Calculated properties

r2SCAN+D3(BJ) predicts that Se2Te4Zr3 [#164] ((0001) in-plane biaxial strain of -1.5%) has a density of states within about 0.2 eV of the Fermi level of 0.256 states/eV per atom, an energy relative to the unstrained cell of 4.099 meV/atom and a mean in-plane stress, positive in tension of -1.420 GPa.